Calculations on C16H20N6O8Zn (P-1) with r2SCAN+rVV10 yield a unit cell volume of 426.9 Å³ and a number of atoms in the cell of 51.

With r2SCAN+rVV10, we obtain for NaGeNSe (Pca21) a cell volume of 286.2 Å³, a number of formula units Z of 4 and a volume per atom of 17.89 Å³.

With RPBE, we obtain for CoAg₂O₂ (R3̄m) a volume of the conventional unit cell (hexagonal axes) of 192.3 Å³, a number of formula units Z of 3 and a volume per atom of 12.82 Å³.

Calculations on beta-PbO (Pbcm) with rev-vdW-DF2 yield a cell volume V of 167.8 Å³ and a number of formula units Z of 4.